Simulation summary

Crystal  Symmetry  Theory  Result
CaMgPt2P2  Pmc21  r²SCAN  energy above hull 2 meV/atom; cohesive energy 4.73 eV/atom; states at Fermi level 0.16 per eV per atom; unenhanced Sommerfeld coefficient 2.34 mJ/(mol K²); density 7.82 g/cm³; formation energy with spin-orbit coupling -1.060 eV/atom
Ca3MgAg3  C2/m  r²SCAN  energy above hull 28 meV/atom; cohesive energy 2.63 eV/atom; states at Fermi level 0.52 per eV per atom; unenhanced Sommerfeld coefficient 8.61 mJ/(mol K²); density 4.21 g/cm³
TaCo2Ru  P4/mmm  r²SCAN  energy above hull 61 meV/atom; cohesive energy 6.08 eV/atom; states at Fermi level 0.55 per eV per atom; unenhanced Sommerfeld coefficient 5.20 mJ/(mol K²); density 12.68 g/cm³; formation energy with spin-orbit coupling -0.157 eV/atom
Sc4MoSi3  I4/mcm  r²SCAN  energy above hull 15 meV/atom; cohesive energy 5.22 eV/atom; states at Fermi level 0.70 per eV per atom; unenhanced Sommerfeld coefficient 13.20 mJ/(mol K²); density 4.20 g/cm³
BaYSi2  Cmcm  r²SCAN  energy above hull 42 meV/atom; cohesive energy 4.55 eV/atom; states at Fermi level 0.14 per eV per atom; unenhanced Sommerfeld coefficient 1.32 mJ/(mol K²); density 4.32 g/cm³
PdAl4Si  I41/amd  r²SCAN  energy above hull 4 meV/atom; cohesive energy 4.19 eV/atom; states at Fermi level 0.26 per eV per atom; unenhanced Sommerfeld coefficient 3.60 mJ/(mol K²); density 3.86 g/cm³
Zr3CBiN  P-3m1  r²SCAN  energy above hull 110 meV/atom; cohesive energy 6.36 eV/atom; states at Fermi level 0.44 per eV per atom; unenhanced Sommerfeld coefficient 6.18 mJ/(mol K²); density 8.59 g/cm³; formation energy with spin-orbit coupling -1.059 eV/atom
Ti2In2N  R-3m  r²SCAN  energy above hull 35 meV/atom; cohesive energy 4.72 eV/atom; states at Fermi level 0.56 per eV per atom; unenhanced Sommerfeld coefficient 6.65 mJ/(mol K²); density 6.84 g/cm³
La7PdBr12  R-3  r2SCAN+rVV10  energy above hull 60 meV/atom; cohesive energy 4.49 eV/atom; states at Fermi level 0.40 per eV per atom; unenhanced Sommerfeld coefficient 18.6 mJ/(mol K²); density 4.88 g/cm³
Fr2NbTe3O12  R-3m  r²SCAN  energy above hull 0.0 meV/atom; states at Fermi level 0.18 per eV per atom; unenhanced Sommerfeld coefficient 7.6 mJ/(mol K²); density 6.60 g/cm³; formation energy with spin-orbit coupling -1.638 eV/atom
CuAl2Se4  P-42m  r²SCAN  energy above hull 43 meV/atom; cohesive energy 3.77 eV/atom; states at Fermi level 0.60 per eV per atom; unenhanced Sommerfeld coefficient 9.94 mJ/(mol K²); density 4.40 g/cm³
HfPtAl2  Cmcm  r²SCAN  energy above hull 49 meV/atom; cohesive energy 5.72 eV/atom; states at Fermi level 0.31 per eV per atom; unenhanced Sommerfeld coefficient 2.92 mJ/(mol K²); density 10.55 g/cm³; formation energy with spin-orbit coupling -0.915 eV/atom
Y2FeCoGe2C  Cm  r²SCAN  energy above hull 16 meV/atom; cohesive energy 5.32 eV/atom; states at Fermi level 0.40 per eV per atom; unenhanced Sommerfeld coefficient 6.65 mJ/(mol K²); density 6.56 g/cm³
Fe2Pd5Pt4  P2/m  r²SCAN  energy above hull 86 meV/atom; cohesive energy 4.89 eV/atom; states at Fermi level 0.88 per eV per atom; unenhanced Sommerfeld coefficient 22.9 mJ/(mol K²); density 14.39 g/cm³; formation energy with spin-orbit coupling -0.105 eV/atom
In8GaSn5  I-4  r²SCAN  energy above hull 107 meV/atom; cohesive energy 2.63 eV/atom; states at Fermi level 0.55 per eV per atom; unenhanced Sommerfeld coefficient 18.1 mJ/(mol K²); density 6.85 g/cm³; formation energy with spin-orbit coupling 0.106 eV/atom
Mg2Zn2Ga7  C2/m  r²SCAN  energy above hull 115 meV/atom; cohesive energy 2.36 eV/atom; states at Fermi level 0.30 per eV per atom; unenhanced Sommerfeld coefficient 7.8 mJ/(mol K²); density 5.55 g/cm³